Compound & Space group & System & Method & Spread of the onset of absorption between polarisations [eV] & Absorption coefficient at 193 nm [per μm] & Limiting solar efficiency of a film 500 nm thick [%] & Electronic permittivity by independent particles & Abbe number \\
\hline
La2MgMnO6 & P21/c & gap: HSE06, wavelength: 193, thickness: 500 & r²SCAN+U with independent particles and HSE06's gap & 0.10 & 41.79 & 0.0 & 4.79 & 24.5 \\